We ran PBEsol+DMFT on β-Cr2P2O7 (remark: not the ground state) and found that its maximum long-time d-shell magnetic moment in the paramagnetic phase is 3.919 μ_B and its largest equal-time local magnetic moment of any d shell is 3.963 μ_B.
We ran HSE on orthorhombic Na4CuI5 [Immm] and found that its V/N is 31.8 Å^3/atom.
When trigonal BiTeF [P3m1] is calculated with vdW-DF-cx, the lowest zone-center optical phonon frequency (negative if imaginary) is 98.39 cm^-1.
We ran r²SCAN on orthorhombic Zr12Al3Sb [Pmmm] and found that its number of 5p electrons per antimony atom in filled states is 3.6 and its centroid of the occupied Sb 5p PDOS (E_F = 0) is -3.89 eV.
We ran r2SCAN+rVV10 with HSE06 band edges on a H interstitial defect (H_i) in anti-Ruddlesden-Popper Ca4Sb2O (in the growth that favours it most) and found that its formation energy at the VBM for charge state +1 is 1.15 eV and its formation energy at the VBM for charge state -1 is 2.22 eV.
When orthorhombic La2Se2S [Cmc21] is calculated with r2SCAN and r2SCAN+rVV10 (remark: signs depend on the cell's orientation), the Pockels tensor component r13 (electronic part) is 1.21 pm/V, the Pockels tensor component r51 (electronic part) is 1.24 pm/V, the Pockels tensor component r33 (electronic part) is -1.82 pm/V, the Pockels tensor component r23 (electronic part) is -0.62 pm/V and the Pockels tensor component r42 (electronic part) is -0.67 pm/V.
When trigonal NaMg2B6C6 [P-31m] is calculated with r²SCAN, the K_0 is 110 GPa.
When monoclinic W2Te3 [Cm] is calculated with r2SCAN+rVV10, the heat of formation is -0.04 eV atom⁻¹.
When MnS(100) (Fm-3m)/SrCl2(110) (Fm-3m) is calculated with r2SCAN+rVV10 with HSE06 band edges, the valence band discontinuity ΔE_v (positive if higher in MnS) is 2.65 eV and the conduction band discontinuity ΔE_c (positive if higher in MnS) is -1.17 eV.
When C13H3BBr6F2N2S [P-1] is calculated with HSE, the calculated smallest valence-to-conduction band separation at the same k-point is 1.93 eV and the calculated E_g (with SOC) is 1.89 eV.
We ran r²SCAN on rhombohedral Mg2RhCu3 [R-3m] and found that its unscreened plasma energy of the conduction electrons is 5.30 eV, its lowest principal unscreened plasma frequency is 4.98 eV, its first (lowest) plasmon energy is 10.76 eV, its negative of the ratio of the real to the imaginary part of the permittivity at 633 nm is 0.46, its solar energy absorption of an opaque layer is 32 % and its VLT (10 nm film) is 21 %.
When cubic Ba4Bi3 [I-43d] is calculated with r²SCAN, the heat of formation is -1.16 eV atom⁻¹.